r²SCAN run on monoclinic ordered CdS0.75Te0.25 (Pm) (remark: doubtful) finished: mean electronic dielectric constant ε∞ = 6.022, direction-averaged n(0) = 2.454